DFT results

When monoclinic Na3Np4O12 (C2/c) is calculated with r2SCAN, the volume is 14.9 Å³ per atom. When Ac4NiGa3O12 (I4/mmm) is calculated with r2SCAN+U shifted to the HSE06 gap, the refractive index at 589 nm (across c) is 2.44 and the refractive index at 589 nm (along c) is 2.62. We ran HSE06 on monoclinic BaAlB4O8(OH)·H2O (C2/c) and found that its calculated band gap is 7.28 eV. When rhombohedral F6GeZn (R-3) is calculated with r2SCAN+rVV10, the volume is 11.3 Å³ per atom. When trigonal In3La9N2 (P-3m1) is calculated with PBEsol, the electron phonon coupling lambda (carriers by spin, minority) is 0.45 and the transport electron phonon coupling (carriers by spin, minority) is 0.43. We ran PBEsol on BeCu2PbSe4 (Ama2) (+3% shear strain between [010] and [001]) and found that its density of states within about 0.4 eV of the Fermi level is 0.411 states/eV per atom, its energy relative to the unstrained cell is 1.555 meV/atom and its shear stress is 0.710 GPa. When monoclinic Si4V3Zr2 (P21/c) is calculated with r2SCAN, the states at the Fermi level is 0.47 per eV per atom. We ran PBEsol on Sr2ZnNBi (P21/m) and found that its lowest optical phonon at the zone centre (negative if imaginary) is 46.67 cm⁻¹, its mean lattice thermal conductivity at 300 K is 1.710 W/(m K) and its mean lattice thermal conductivity at 300 K with a single isotope of each element is 1.717 W/(m K). We ran r2SCAN on cubic BiRhSe (P213) (600 K) and found that its cubic forces at classical thermal displacements percent of harmonic is 21, its four phonon percent of heat carrying phonons scattering is 6 and its tunnelling percent of conductivity is 2. When orthorhombic Ga5In7 (Pmm2) is calculated with r2SCAN, the nearest neighbours (Ga–Ga) is 2.91 Å, the nearest neighbours (In–Ga) is 2.94 Å and the nearest neighbours (In–In) is 3.12 Å. We ran r2SCAN+rVV10 on a-Al0.44B0.31Ca0.17Si0.08O1.46 (remark: a learned potential made the glass) and found that its electronic dielectric constant is 2.55 and its static dielectric constant is 7.19. When amorphous Pb50Ta50 oxide is calculated with r2SCAN+rVV10 (remark: a learned potential made the glass; this method failed its lab check; its conductivities tend to be low), the Allen-Feldman thermal conductivity (100 K) is 0.248 W/(m K), the Allen-Feldman thermal conductivity (150 K) is 0.319 W/(m K), the Allen-Feldman thermal conductivity (200 K) is 0.371 W/(m K), the Allen-Feldman thermal conductivity (250 K) is 0.410 W/(m K), the Allen-Feldman thermal conductivity (400 K) is 0.474 W/(m K) and the Allen-Feldman thermal conductivity (500 K) is 0.494 W/(m K).